First-principles data

Ba2LaTeO6 in C2/m by r²SCAN -> nearest neighbours (Te–O) 2.07 Å, nearest neighbours (La–O) 2.37 Å, nearest neighbours (Ba–O) 2.71 Å
VMnRu in P3m1 by r²SCAN -> nearest neighbours (Mn–Ru) 2.56 Å, nearest neighbours (V–Mn) 2.56 Å, nearest neighbours (V–Ru) 2.57 Å
ThPtH in P21/m by r²SCAN -> nearest neighbours (Th–H) 2.38 Å, nearest neighbours (Pt–Pt) 2.79 Å
Cs3VO(CO3)(O2)2 in Cm by r²SCAN -> nearest neighbours (C–O) 1.26 Å, nearest neighbours (O–O) 1.44 Å, nearest neighbours (V–O) 1.63 Å, nearest neighbours (Cs–O) 2.96 Å
Zn3AsICl2 in Pm by r2SCAN+rVV10 -> nearest neighbours (Zn–Cl) 2.29 Å, nearest neighbours (Zn–As) 2.34 Å, nearest neighbours (Zn–I) 2.72 Å
Cs2DyLuS4 in P-3m1 by r2SCAN+rVV10 -> nearest neighbours (Lu–S) 2.72 Å, nearest neighbours (Dy–S) 2.75 Å, nearest neighbours (Cs–S) 3.44 Å
Ca2Rh5SnSi2 in P4/mbm by r²SCAN -> nearest neighbours (Rh–Si) 2.38 Å, nearest neighbours (Rh–Sn) 2.81 Å, nearest neighbours (Ca–Si) 2.83 Å
Pd5Au6Zn in Cmmm by r²SCAN -> nearest neighbours (Pd–Au) 2.78 Å, nearest neighbours (Pd–Zn) 2.78 Å, nearest neighbours (Au–Zn) 2.81 Å
Y2OSeF2 in P63/m by r²SCAN -> nearest neighbours (Y–O) 2.25 Å, nearest neighbours (Y–F) 2.35 Å, nearest neighbours (Y–Se) 3.02 Å
CaCuSi3 in I4mm by r²SCAN -> nearest neighbours (Cu–Si) 2.34 Å, nearest neighbours (Ca–Si) 3.13 Å
K2CaVCl6 in Fm-3m by r2SCAN+U+rVV10 -> nearest neighbours (V–Cl) 2.47 Å, nearest neighbours (Ca–Cl) 2.65 Å, nearest neighbours (K–Cl) 3.62 Å
HfZr2Ni2 in P4/mbm by r²SCAN -> nearest neighbours (Ni–Ni) 2.57 Å, nearest neighbours (Zr–Ni) 2.70 Å, nearest neighbours (Hf–Ni) 2.88 Å
Au4GaSn in C2/m by r²SCAN -> nearest neighbours (Au–Ga) 2.65 Å, nearest neighbours (Au–Sn) 2.78 Å
LiCaUS4 in Imma by r2SCAN+rVV10 -> nearest neighbours (Li–S) 2.47 Å, nearest neighbours (U–S) 2.55 Å, nearest neighbours (Ca–S) 2.79 Å
SrCu2S2 in I41/amd by r²SCAN -> nearest neighbours (Cu–S) 2.14 Å, nearest neighbours (Sr–S) 2.98 Å
C8H12Br2Se in C2/c by r2SCAN+rVV10 -> nearest neighbours (C–H) 1.09 Å, nearest neighbours (C–Se) 1.98 Å, nearest neighbours (C–Br) 2.03 Å
NiMnSe3 in R-3 by r²SCAN -> nearest neighbours (Ni–Se) 2.44 Å, nearest neighbours (Mn–Se) 2.51 Å
ZnFeSn2O6 in P1 by r2SCAN+U -> nearest neighbours (Zn–O) 2.01 Å, nearest neighbours (Fe–O) 2.02 Å, nearest neighbours (Sn–O) 2.02 Å
Y2CuSe4 in P21/m by r²SCAN -> nearest neighbours (Cu–Se) 2.35 Å, nearest neighbours (Y–Se) 2.84 Å
K2PtI4Cl2 in C2/m by r2SCAN+rVV10 -> nearest neighbours (Pt–Cl) 2.35 Å, nearest neighbours (Pt–I) 2.68 Å, nearest neighbours (K–Cl) 3.18 Å
YMgPd4Al2 in R-3m by r²SCAN -> nearest neighbours (Mg–Pd) 2.53 Å, nearest neighbours (Pd–Al) 2.61 Å, nearest neighbours (Y–Pd) 2.96 Å
TiTa4Mo5 in P4/mmm by r²SCAN -> nearest neighbours (Ti–Mo) 2.76 Å, nearest neighbours (Ta–Mo) 2.77 Å
Ba2IBrF2 in P4mm by r2SCAN+rVV10 -> nearest neighbours (Ba–F) 2.64 Å, nearest neighbours (Ba–Br) 3.42 Å, nearest neighbours (Ba–I) 3.55 Å
Cu8O7 in I-4m2 by r²SCAN -> nearest neighbours (Cu–O) 1.86 Å